First-principles data

Formula	Symmetry	Method	Calculated band gap [eV]	measured
iridium oxide (IrO2)	Pnma	r2SCAN	0.00	IrO2 (rutile, P42/mnm): band gap 0 eV (metallic, no gap)
CuAuZn2 intermetallic	I4/mmm	r2SCAN	0.00	-
Pb3CdSe2Te2	R-3m	PBEsol	0.50	-
Ca2CdBiSb	Cmc21	r2SCAN+rVV10	0.40	-